Compound  Space group  Method  Bulk modulus [GPa]
Be$_2$Mn$_2$Al$_3$Rh$_5$Se$_{16}$  P2  r²SCAN  86